Calculated properties

## W2CrFe3 (R-3m)
r²SCAN results
cell volume (hexagonal axes, 18 atoms): 227.5 Å³

## In$_{4}$AuSbAs$_{4}$ (Imm2)
HSE06 results
volume of the unit cell: 575.3 Å³
number of formula units Z: 2

## CaSrF$_{4}$ (R$\bar{3}$m)
PBEsol results
unit cell volume (hexagonal axes, 18 atoms): 263.6 Å³

## Sn5SiC2 (R3m)
SG4 results
unit cell volume (hexagonal axes): 516.3 Å³
number of atoms in the cell: 24
volume per atom: 21.51 Å³

## Lu3Al5O12 (Ia-3d)
r²SCAN results
volume of the unit cell (Z = 8): 1685 Å³
volume per atom: 10.53 Å³

## SrO (P6$_{3}$/mmc)
r²SCAN results
cell volume: 81.24 Å³
number of atoms in the cell: 4
volume per atom: 20.31 Å³

## AsBr2Cl5 (P21)
r2SCAN+D4 results
unit-cell volume (Z = 2): 530.4 Å³

## Mg2AsI (R3m)
PET-MAD-S 1.6 (machine-learned potential) results
volume of the unit cell (hexagonal axes): 383.3 Å³
number of formula units Z: 3
volume per atom: 31.95 Å³

## MgNiO$_{3}$ (R$\bar{3}$)
r²SCAN results
cell volume V (hexagonal axes, 30 atoms): 278.7 Å³

## CuPt-ordered GaInSb$_{2}$
PBE+D3 results
volume of the conventional unit cell (hexagonal axes): 395.3 Å³
number of atoms in the cell: 12

## TaPtAl (F$\bar{4}$3m)
r²SCAN results
volume of the unit cell: 219.8 Å³
number of formula units Z: 4

## LiBa$_{5}$Nb$_{4}$O$_{15}$ (R$\bar{3}$m)
r²SCAN results
unit cell volume (hexagonal axes): 1043 Å³
number of atoms in the cell: 75
volume per atom: 13.91 Å³

## Ca$_{3}$MgMnO$_{6}$ (R$\bar{3}$c)
r2SCAN+U results
volume of the unit cell (hexagonal axes): 759.0 Å³
number of atoms in the cell: 66
volume per atom: 11.50 Å³

## VMoMnGe (F$\bar{4}$3m)
PBEsol results
remark: not the ground state
cell volume V (16 atoms): 209.3 Å³

## Sc$_{2}$Ti$_{2}$O$_{7}$ (C2/m)
PBEsol results
unit cell volume: 286.2 Å³
number of atoms in the cell: 22
volume per atom: 13.01 Å³

## RbAu2Br7 (C2)
r2SCAN+rVV10 results
unit-cell volume (20 atoms): 711.0 Å³

## Sr2LaFeRu2O9 (P-3m1)
PBEsol results
volume of the unit cell (Z = 1): 179.5 Å³
volume per atom: 11.97 Å³

## Ir4Al2InSn3 (Pm)
PET-OMat-S (machine-learned potential) results
volume of the conventional unit cell: 186.9 Å³
number of atoms in the cell: 10

## CoScVS$_{4}$ (I$\bar{4}$2d)
r2SCAN+rVV10 results
cell volume (112 atoms): 2084 Å³

## Ni3Sn4 (C2/m)
HSEsol results
volume of the conventional unit cell: 238.4 Å³
number of atoms in the cell: 14
volume per atom: 17.03 Å³

## Co$_{2}$Ge$_{3}$Sn (Aem2)
r²SCAN results
unit cell volume (24 atoms): 367.3 Å³
volume per atom: 15.30 Å³

## Pb$_{2}$HgSSe$_{2}$ (P3m1)
N12 results
unit cell volume (Z = 1): 205.6 Å³

## Al$_{3}$SbAs$_{2}$ (P$\bar{3}$m1)
r²SCAN results
cell volume V (6 atoms): 119.6 Å³
volume per atom: 19.94 Å³

## Be2PdS3 (P42/mmc)
HSEsol results
volume of the unit cell: 185.2 Å³
number of formula units Z: 2

## NbRu$_{3}$ (R$\bar{3}$m)
LDA results
unit cell volume (hexagonal axes): 168.2 Å³
number of formula units Z: 3

## AgVS$_{2}$O$_{8}$ (C2/m)
PBE+U results
unit cell volume: 339.8 Å³
number of atoms in the cell: 24
volume per atom: 14.16 Å³

## HfMoC$_{2}$ (R3m)
MACE-MPA-0 (machine-learned potential) results
volume of the unit cell (hexagonal axes): 170.3 Å³
number of atoms in the cell: 12
volume per atom: 14.19 Å³

## InSb
SCAN results
volume of the unit cell: 275.7 Å³
number of atoms in the cell: 8

## Ni$_{6}$SbTe$_{2}$ (I4mm)
PET-OMat-S (machine-learned potential) results
volume of the conventional unit cell: 277.2 Å³
number of formula units Z: 2

## Sr$_{2}$AsCl (R$\bar{3}$m)
r²SCAN results
conventional cell volume (hexagonal axes): 375.5 Å³
number of formula units Z: 3

## Ni4As3Bi (Imm2)
PBEsol results
conventional cell volume (16 atoms): 240.2 Å³
volume per atom: 15.01 Å³

## LiBiOS (P4/nmm)
r2SCAN+rVV10 results
cell volume (Z = 2): 143.8 Å³